Simulation summary

HSE06 gives Gd₂NBi (P4/nmm, tetragonal) a magnetic moment of 13.99 μB per formula unit.
PBEsol predicts that Nb₃Cr₃C₂N₄ (P3m1, trigonal) (remark: another spin order may be lower) has a magnetic moment of 5.15 μB per formula unit.
PBEsol+U gives copper(II) diphosphate (P2₁/c, monoclinic) (remark: another spin order may be lower) a magnetic moment of 2.00 μB per formula unit.
r²SCAN+rVV10 predicts that Ca(BF4)2 (I4/m) has a magnetic moment of 0.00 μB per formula unit.
r2SCAN predicts that Y₃Zr₂Sn₂Sb (Cmcm, orthorhombic) has a magnetic moment of 0.00 μB per formula unit.
LDA gives TiVO₄ (P2₁/c, monoclinic) (remark: other calculations of this phase find no net moment) a magnetic moment of 0.94 μB per formula unit.
r2SCAN predicts that Mg2CdSb2 (P3m1) has a magnetic moment of 0.00 μB per formula unit.
r²SCAN+rVV10 gives LaAgAs2 (Imm2) a magnetic moment of 0.00 μB per formula unit.
r2SCAN predicts that BaIr₂O₆ (P2₁/m, monoclinic) (remark: the magnetic order is undecided) has a magnetic moment of 0.00 μB per formula unit.
r2SCAN gives Na₂PtCuSn₂ (P2₁/m, monoclinic) a magnetic moment of 0.00 μB per formula unit.
r²SCAN+rVV10 predicts that NpB₆O₁₂ (C2/c, monoclinic) (remark: the magnetic order is undecided) has a magnetic moment of 1.00 μB per formula unit.
r²SCAN+SOC predicts that Ru3Ge (Pm-3m) (remark: another spin order may be lower) has a magnetic moment of 3.41 μB per formula unit.
r2SCAN gives Hf6CoIn (P4/mmm) a magnetic moment of 1.1 μB per formula unit.
PW91 gives Y₂Mn₂O₃S₃ (P4̄m2, tetragonal) (remark: another spin order may be lower) a magnetic moment of 7.57 μB per formula unit.
HSEsol predicts that NaGdSe₂ (R3̄m, rhombohedral) (remark: other calculations of this phase find no net moment) has a magnetic moment of 7.0 μB per formula unit.
PBEsol+SOC gives Gd₂CN₂O₂ (P3̄m1, trigonal) (remark: other calculations of this phase find no net moment) a magnetic moment of 13.91 μB per formula unit.
r²SCAN+U gives Mn2O3(OH) (Cc) a magnetic moment of 7.0 μB per formula unit.
PBEsol gives TiAl3O6 (R3) (remark: another spin order may be lower) a magnetic moment of 1.0 μB per formula unit.
r²SCAN+rVV10 gives Cu₂GaAlSe₄ (I4̄, tetragonal) a magnetic moment of 0.00 μB per formula unit.
MVS gives Co₆SiSb (P4/mmm, tetragonal) (remark: another spin order may be lower) a magnetic moment of 7.63 μB per formula unit.
HSE06 gives CdZnGe₂O₆ (R3, rhombohedral) a magnetic moment of 0.00 μB per formula unit.
r2SCAN gives ErPdCu4 (F-43m) (remark: 4f moments left out) a magnetic moment of 0.00 μB per formula unit.
r²SCAN+SOC gives VAu₄ (C2/m, monoclinic) a magnetic moment of 0.00 μB per formula unit.
r2SCAN gives Ho5Tl3 (C2/c) (remark: 4f moments left out) a magnetic moment of 0.00 μB per formula unit.